Rb2I2BrCl (Cm), strained +1.12% in shear between [001] and [010]
functional: DFT (r2SCAN)
lowest zone-center optical phonon frequency (negative if imaginary): 23.63 cm-1
mean high-frequency relative permittivity: 3.150
n∞ (orientational average): 1.775

Zr3PtS4Se2Te2 (P1)
functional: r2SCAN+D3(BJ)
lowest zone-center optical phonon frequency (negative if imaginary): 45.50 cm-1

MgCd2S3 (P-3m1)
functional: DFT (PBEsol)
lowest zone-center optical phonon frequency (negative if imaginary): 79.02 cm-1
mean high-frequency relative permittivity: 7.844
n∞ (orientational average): 2.801
linear birefringence (e-ray index minus o-ray index): -0.022

Y2Ge2O7 (C2/m), (001)-plane biaxial strain: +2%
functional: DFT (PBEsol)
remark: doubtful: two programs disagree under PBEsol
lowest zone-center optical phonon frequency (negative if imaginary): 18.75 cm-1

Al2Se2ClBr (Cm), cell parameters taken from Al2Te2ClBr
functional: r2SCAN+D3(BJ)
lowest zone-center optical phonon frequency (negative if imaginary): 44.05 cm-1

InNiVBr6 (P312)
functional: hybrid DFT (HSE06)
remark: not the ground state
lowest zone-center optical phonon frequency (negative if imaginary): 45.34 cm-1

Ti (P6/mmm), under uniaxial strain of +2.4% in the [1-100] direction
functional: SG4
lowest zone-center optical phonon frequency (negative if imaginary): 130.4 cm-1

Sn3Si2 (Imm2)
functional: DFT (r2SCAN)
lowest zone-center optical phonon frequency (negative if imaginary): 39.66 cm-1